Within r2SCAN + spin-orbit coupling, Ba3TeSe2 (space group Immm) is found to have a valence split off energy of 0.60 eV, a valence spin splitting of 0.00 meV, a valence spin splitting coefficient α of 0.00 eV Å, a conduction spin splitting of 0.00 meV and a conduction spin splitting coefficient α of 0.00 eV Å.